First-principles data

[DFT-r2SCAN] CuCrTi4Ge5 (space group #23), (110) face: work function = 4.9 eV
[PBEsol+D3] Al6P4AsSb (space group Pm), Ge substituting for P (site 4 of 4), 1 in 16: theoretical widest gap near the Fermi level = 0.506 eV, theoretical gap between filled and empty levels = 0.000 eV
[DFT-HSE06] RbNdTeSe (space group R3m) (remark: 4f levels left out): theoretical least direct gap = 2.78 eV, theoretical band gap with spin-orbit coupling = 1.80 eV, theoretical least direct gap with spin-orbit coupling = 2.64 eV
[r²SCAN+U] MoZnF5 (space group #14): effective density of valence states at 300 K = 8.3e+20 per cm³, distance to the next valence band of its spin = 0.00 eV, distance to the valence top of the other spin = 2.35 eV